Simulation summary

| compound | theory | remark | AF thermal conductivity at 600 K [W/m·K] |
|---|---|---|---|
| melt-quenched amorphous (Al₂O₃)₀.₅₁₅(HfO₂)₀.₄₈₅ | r2SCAN+rVV10 | a learned potential made the glass; this method failed its lab check; its conductivities tend to be low | 1.26 |